{"compound": "La2OSe2", "space_group": "P21/c", "system": "at 300 K", "method": "r²SCAN", "intragrain lattice thermal conductivity along a for a grain size of 100 nm [W/(m K)]": 1.4, "lattice contribution to the thermal conductivity along b within one grain of size 100 nm [W/(m K)]": 1.9, "lattice thermal conductivity along the c axis within a single 100 nm grain [W/(m K)]": 1.8}
{"compound": "RbTlAl₂Cl₈", "space_group": "R-3", "method": "r2SCAN+rVV10", "electric field gradient Vzz at Rb [×10²¹ V/m²]": -3.12, "asymmetry parameter of the electric field gradient at Rb": 0.00, "magnitude of the Rb quadrupole coupling constant [MHz]": 10.1, "highest-frequency Rb NQR line [MHz]": 5.03, "electric field gradient Vzz at Tl [×10²¹ V/m²]": 1.38, "asymmetry parameter of the electric field gradient at Tl": 0.00}